DFT results

When rhombohedral Pt3Ba2O8 (R-3m) (at T = 300 K) is calculated with r2SCAN meta-GGA, the wavenumber below which vibrational modes carry 50% of the heat current is 55 cm^-1 and the wavenumber below which vibrational modes carry 90% of the heat current is 192 cm^-1. We ran r2SCAN meta-GGA on Er2O2Se (P-3m1) (at 600 K) and found that its wavenumber below which vibrational modes carry 50% of the heat current is 81 cm^-1 and its wavenumber below which vibrational modes carry 90% of the heat current is 144 cm^-1. When monoclinic TiGeSi (C2/c) (at T = 300 K) is calculated with r2SCAN meta-GGA, the wavenumber below which vibrational modes carry 50% of the heat current is 84 cm^-1 and the wavenumber below which vibrational modes carry 90% of the heat current is 236 cm^-1. When Ca7NiIr2O12 (R32) (at 300 K) is calculated with r2SCAN+U, the wavenumber below which vibrational modes carry 50% of the heat current is 56 cm^-1 and the wavenumber below which vibrational modes carry 90% of the heat current is 195 cm^-1. We ran r2SCAN+rVV10 on triclinic BaSbSe2F (P-1) (at T = 300 K) and found that its wavenumber below which vibrational modes carry 50% of the heat current is 32 cm^-1 and its wavenumber below which vibrational modes carry 90% of the heat current is 188 cm^-1. We ran r2SCAN+U on orthorhombic NiCr2O4 (nickel chromite) (Ima2) (at T = 300 K) and found that its wavenumber below which vibrational modes carry 50% of the heat current is 95 cm^-1 and its wavenumber below which vibrational modes carry 90% of the heat current is 265 cm^-1. When trigonal ZrMgTeO6 (P-31c) (at T = 600 K) is calculated with r2SCAN meta-GGA, the wavenumber below which vibrational modes carry 50% of the heat current is 82 cm^-1 and the wavenumber below which vibrational modes carry 90% of the heat current is 335 cm^-1. When monoclinic MoAlO3 (P21/m) (at T = 600 K) is calculated with r2SCAN+U, the wavenumber below which vibrational modes carry 50% of the heat current is 79 cm^-1 and the wavenumber below which vibrational modes carry 90% of the heat current is 229 cm^-1. When monoclinic CaTa2O6 (calcium metatantalate) (C2/m) (at T = 600 K) is calculated with r2SCAN meta-GGA, the wavenumber below which vibrational modes carry 50% of the heat current is 67 cm^-1 and the wavenumber below which vibrational modes carry 90% of the heat current is 351 cm^-1. When tetragonal RuSbO4 (I41md) (at T = 600 K) is calculated with r2SCAN meta-GGA, the wavenumber below which vibrational modes carry 50% of the heat current is 97 cm^-1 and the wavenumber below which vibrational modes carry 90% of the heat current is 221 cm^-1. When Ga(SO4)F (C2/c) (at 300 K) is calculated with r2SCAN meta-GGA, the wavenumber below which vibrational modes carry 50% of the heat current is 69 cm^-1 and the wavenumber below which vibrational modes carry 90% of the heat current is 214 cm^-1. We ran r2SCAN meta-GGA on hexagonal CrN (chromium nitride) (P63/mmc) (at T = 600 K) and found that its wavenumber below which vibrational modes carry 50% of the heat current is 144 cm^-1 and its wavenumber below which vibrational modes carry 90% of the heat current is 287 cm^-1.